First-principles data

PBEsol predicts that SrBa2B2O6 (R-3m, rhombohedral) has a mean long-wavelength refractive index of 1.846 and a birefringence Δn (n_e − n_o) of -0.150.
PBEsol gives TaLiN2 (I-42d, tetragonal) a mean long-wavelength refractive index of 2.515 and a birefringence Δn (n_e − n_o) of 0.281.